| compound | space group | method | computed direct gap Eg^dir [eV] | computed band gap including spin-orbit coupling [eV] |
|---|---|---|---|---|
| CuCd₂AlTe₄ | No. 121 | HSE06 | 1.79 | 1.52 |